DFT results

When BiIn7Mg4 (space group C2/m) is calculated with r2SCAN, the indium 5s occupation number per atom is 1.4, the centre of gravity of the occupied In 5s states with respect to the Fermi energy is -4.99 eV, the indium 5p occupation number per atom is 2.2, the centre of gravity of the occupied In 5p states with respect to the Fermi energy is -3.24 eV, the bismuth 6s occupation number per atom is 1.8 and the centre of gravity of the occupied Bi 6s states with respect to the Fermi energy is -10.81 eV.
When cubic BiBaO3 (space group Fm-3m) is calculated with r2SCAN, the oxygen 2p occupation number per atom is 5.1 and the centre of gravity of the occupied O 2p states with respect to the Fermi energy is -3.26 eV.
We ran r2SCAN on CaBe2Ge2-type Ir2GdSi2 and found that its gadolinium 5d occupation number per atom is 2.2, its centre of gravity of the occupied Gd 5d states with respect to the Fermi energy is -3.05 eV, its gadolinium 4f occupation number per atom is 7.1, its centre of gravity of the occupied Gd 4f states with respect to the Fermi energy is -5.06 eV, its iridium 5d occupation number per atom is 8.1 and its centre of gravity of the occupied Ir 5d states with respect to the Fermi energy is -3.46 eV.
When CsFePaO5 (space group C2/c) is calculated with r²SCAN+U, the protactinium 5f occupation number per atom is 1.5, the occupied Pa 5f band center relative to the valence band maximum is -1.89 eV, the oxygen 2p occupation number per atom is 4.8 and the occupied O 2p band center relative to the valence band maximum is -2.05 eV.